1. MgRuAs (P-62m): r2SCAN mean imaginary part of the interband dielectric function from 800 to 2500 nm 25
2. Sc4GaSiO (Cmcm): r2SCAN 3p-projected electron count per Si site in the occupied bands 3.4, normalized first moment of the occupied Si 3p projected density of states about EF -2.45 eV, 2p-projected electron count per O site in the occupied bands 4.9, normalized first moment of the occupied O 2p projected density of states about EF -6.92 eV
3. C10H8CdN2O4S (P-42_1m, #113): r²SCAN+rVV10 shifted to the HSE06 gap long-wavelength index of refraction 1.75, clamped-ion dielectric permittivity ε(∞) 3.06, refractive index at 589 nm 1.79, long-wavelength birefringence 0.224, double refraction for 589 nm light 0.259, Abbe value 24
4. Cr4OF11 (C2), at 300 K: r²SCAN+U cubic anharmonic force as a percentage of the harmonic force at classical thermal displacements 17, percentage of the inverse lifetime of heat-carrying phonons due to four-phonon collisions 6, coherences' conductivity κC as a percentage of total lattice thermal conductivity 6
5. Ba3In2Sb4 (C2/c): r²SCAN+rVV10 In-site Vzz -1.95 ×10²¹ V/m², ηQ(In) 0.94, size of the In NMR quadrupolar coupling CQ 36.5 MHz, highest nuclear quadrupole resonance frequency of indium 5.62 MHz
6. PbBAsO5 (P31): r2SCAN bulk modulus K 91 GPa
7. RbBaPS4 (Pnma, #62): r²SCAN+rVV10 average electron effective mass 0.72 m_e
8. TlReCl6 (R-3, #148): r²SCAN+rVV10 total magnetic moment per atom 0.2 μB/atom
9. LaGaO3 (001) (Pnma) grown on GaP (110) (F-43m): r²SCAN+rVV10 with HSE06 band edges valence-band edge of LaGaO3 above that of GaP -3.26 eV, conduction-band edge of LaGaO3 above that of GaP 0.0345 eV
10. SrCuIrO5 (C2/c, #15): r2SCAN V/N 13 Å³/atom
11. amorphous Te33.33O66.67, vanadium substitutional on tellurium, averaged over sites: HSE06 (remark: this method failed its lab check; a learned potential made the glass; only 2 of 6 sites gave a value) effective correlation energy U for charge state -1 0.90 eV
12. Zr8C4N3 (C2/m, #12): r2SCAN average volume of zirconium atoms by Bader partitioning 13.1 Å^3, average volume of carbon atoms by Bader partitioning 14.4 Å^3, average volume of nitrogen atoms by Bader partitioning 13.2 Å^3
13. LaZn on AlGaN2(0001): r²SCAN with HSE06 band edges (remark: this method failed its lab check) electron barrier height 0.58 eV, hole barrier height 3.60 eV
14. Rb2CdP2Se6 (P2_1/c, #14): r²SCAN+rVV10 electron effective mass along b 0.57 m_e, effective electron mass at 11° to the a direction 1.1 m_e, electron m* at 11° relative to the a–b plane normal 1.2 m_e
15. ordered GeSe0.875S0.125 (P-1, #2), interstitial selenium (Se_i): HSE06 (remark: further charges may be stable) (2−/0) transition level above the valence band 0.95 eV, (2−/0) transition level below the conduction band 0.48 eV
16. NaCuO2 (C2/m): r2SCAN constant-volume specific heat capacity at 298 K 0.653 J g⁻¹ K⁻¹